{"formula": "half-Heusler YPdBi", "sg": "F-43m", "xc": "r2SCAN", "E_form [eV/atom]": -1.05}
{"formula": "tetragonal PtSrZn6", "sg": "No. 123", "xc": "r2SCAN", "E_form [eV/atom]": -0.29}
{"formula": "orthorhombic Cu2KSe4V", "sg": "No. 40", "xc": "r2SCAN", "electric field gradient Vzz at K [×10²¹ V/m²]": -0.64, "ηQ(K)": 0.11, "K quadrupolar coupling magnitude [MHz]": 0.928, "highest ν_NQR(K) [MHz]": 0.465, "electric field gradient Vzz at V [×10²¹ V/m²]": -0.69, "ηQ(V)": 0.30}
{"formula": "monoclinic Bi3NbO9Ti", "sg": "No. 4", "xc": "r2SCAN+rVV10", "B0 [GPa]": 88}
{"formula": "trigonal Br6CdInPu", "sg": "No. 163", "xc": "r2SCAN+rVV10", "energy above the hull (EAH) [meV per atom]": 51, "cohesive energy (E_coh) [eV/atom]": 3.17, "mass density [g/cm^3]": 5.01, "formation enthalpy with spin-orbit coupling [eV/atom]": -1.308}
{"formula": "orthorhombic LiN3Si2", "sg": "No. 36", "case": "C incorporated on the N sublattice (CN), Wyckoff position 8b at (0.2, 0.36, 0.13)", "xc": "HSE06", "(0/+) CTL above the VBM [eV]": 0.15, "(0/+) CTL below the CBM [eV]": 6.35, "(−/0) CTL above the VBM [eV]": 1.92, "(−/0) CTL below the CBM [eV]": 4.58}
{"formula": "Hf2Si/Si(001) interface, with La segregated at the interface", "xc": "r2SCAN", "interfacial energy γ [J m-2]": 0.77}
{"formula": "tetragonal BaCa3Se4", "sg": "No. 123", "xc": "r2SCAN+rVV10", "remark": "without LO-TO splitting", "maximum zone-center phonon frequency (no LO-TO splitting) [cm⁻¹]": 233}
{"formula": "BaPb2O2Te", "sg": "P21/m", "xc": "r2SCAN+rVV10", "O quadrupolar coupling magnitude [MHz]": 3.74, "highest ν_NQR(O) [MHz]": 1.04, "electric field gradient Vzz at Te [×10²¹ V/m²]": -16.6, "ηQ(Te)": 0.28}
{"formula": "tetragonal Nb2VW", "sg": "No. 123", "xc": "r2SCAN", "total magnetic moment per atom [Bohr magnetons per atom]": 0.00}
{"formula": "orthorhombic CuFeLa2Mg4", "sg": "No. 38", "xc": "r2SCAN", "mean local plus induced spin moment per Fe atom [μB]": 1.93}
{"formula": "CoRhGe2", "sg": "Pmc21", "xc": "r2SCAN", "Ge 4p PDOS per atom integrated over occupied states": 2.7, "occupied Ge 4p band center relative to the Fermi level [eV]": -4.00}